Formula  Symmetry  Functional  Result
CaGeO5Sn  C2/c  PBEsol  cell volume (32 atoms) 411.9 Å³; volume per atom 12.87 Å³
Cr3Si-type AlNb3  -  optB88-vdW  volume of the conventional unit cell (8 atoms) 139.8 Å³; volume per atom 17.47 Å³
rock-salt SSc  -  r2SCAN+rVV10  conventional cell volume (8 atoms) 140.8 Å³
As3AuIn4Sb2  Imm2  r²SCAN  cell volume V (Z = 2) 600.3 Å³
B20 GeRu  -  PBEsol  unit cell volume (Z = 4) 112.5 Å³
GaIn2SSe2  P3m1  r2SCAN+D3(BJ)  unit cell volume 320.8 Å³; number of formula units Z 2
TaAg2  P6/mmm  SOGGA  unit cell volume 49.36 Å³; number of atoms in the cell 3; volume per atom 16.45 Å³
CuIn2  C2/c  HSE12  cell volume (12 atoms) 246.9 Å³
AuBO2  P1  r²SCAN  volume of the conventional unit cell 850.4 Å³; number of atoms in the cell 80
Ni3Sb  R-3m  PET-OMat-S (machine-learned potential)  volume of the conventional unit cell (hexagonal axes) 174.5 Å³; number of atoms in the cell 12
CN4Nb3Ta2  P3m1  MACE-MPA-0 (machine-learned potential)  volume of the conventional unit cell (Z = 1) 110.7 Å³; volume per atom 11.07 Å³
Gd4K6O9  P2/m  r²SCAN  volume of the unit cell (Z = 1) 342.4 Å³